First-principles data

GFN1-xTB (tight binding) run on CSi3 (P-4m2) finished: cell volume V (Z = 1) = 64.14 Å³
GGA-PBEsol run on Pb2ZrHfO6 (P4mm, tetragonal) finished: unit cell volume = 142.2 Å³, number of formula units Z = 1
r²SCAN run on BaPdIn6 (P4/mmm, tetragonal) finished: unit-cell volume = 212.7 Å³, number of formula units Z = 1
Stillinger-Weber (force field) run on Cd4S3Se (P3m1, trigonal) finished: unit cell volume = 204.2 Å³, number of formula units Z = 1